First-principles data

r²SCAN linear response, mean field predicts that Na<sub>2</sub>V<sub>2</sub>OS<sub>2</sub> (I4/mmm) (transition: Néel) has a linear-response MFA antiferromagnetic transition temperature T_N of 776 K.
PBE+U linear response, mean field gives manganese(II) oxide (Pa-3) (transition: Néel) a linear-response MFA antiferromagnetic transition temperature T_N of 806 K.
r²SCAN linear response, mean field predicts that FeGaAs2 (I-42d) has a linear-response MFA antiferromagnetic transition temperature T_N of 984 K.
r²SCAN linear response, mean field predicts that SrFe2Se4 (I4/m) (transition: Néel) has a linear-response MFA antiferromagnetic transition temperature T_N of 1797 K.
r²SCAN linear response, mean field predicts that sederholmite (nickel selenide) has a linear-response MFA antiferromagnetic transition temperature T_N of 729 K.
r²SCAN linear response, mean field gives lithium iron(III) oxide (I-42d) (transition: Néel) a linear-response MFA antiferromagnetic transition temperature T_N of 1410 K.
r²SCAN linear response, mean field gives RbFeBeAs<sub>2</sub> (P4<sub>2</sub>/mmc) a linear-response MFA antiferromagnetic transition temperature T_N of 1411 K.
r²SCAN linear response, mean field gives KTiCl<sub>3</sub> (C2/c) a linear-response MFA antiferromagnetic transition temperature T_N of 542 K.
r²SCAN linear response, mean field predicts that KFe<sub>2</sub>N<sub>2</sub> (I4/mmm) (transition: Néel) has a linear-response MFA antiferromagnetic transition temperature T_N of 1698 K.
r²SCAN linear response, mean field predicts that Mn<sub>2</sub>OSe (P-4m2) (transition: Néel) has a linear-response MFA antiferromagnetic transition temperature T_N of 837 K.
r²SCAN+U linear response gives Ba<sub>6</sub>Mn<sub>2</sub>PdTe<sub>3</sub>O<sub>18</sub> (P-3m1) (transition: Néel) a linear-response MFA antiferromagnetic transition temperature T_N of 207 K, a paramagnetic Curie temperature θ<sub>p</sub> from linear-response theory of -206 K, a linear-response magnon bandwidth W of 116 meV and a linear-response magnon speed of 13.0 km s⁻¹.
r²SCAN linear response, mean field predicts that ScCoSn (P4<sub>2</sub>/mmc) (transition: Néel) has a linear-response MFA antiferromagnetic transition temperature T_N of 502 K.
r²SCAN linear response, mean field predicts that iron telluride (Cmme) has a linear-response MFA antiferromagnetic transition temperature T_N of 1309 K.
r²SCAN linear response, mean field gives scheelite-type KOsO<sub>4</sub> (transition: Néel) a linear-response MFA antiferromagnetic transition temperature T_N of 46 K.
r²SCAN+U linear response gives Rb<sub>2</sub>NiPdF<sub>6</sub> (R-3m) (transition: Néel) a linear-response MFA antiferromagnetic transition temperature T_N of 760 K, a paramagnetic Curie temperature θ<sub>p</sub> from linear-response theory of -612 K, a linear-response magnon bandwidth W of 278 meV and a linear-response magnon speed of 55.5 km s⁻¹.
r²SCAN linear response, mean field gives KIr(PO<sub>4</sub>)<sub>2</sub> (C2/m) a linear-response MFA antiferromagnetic transition temperature T_N of 164 K.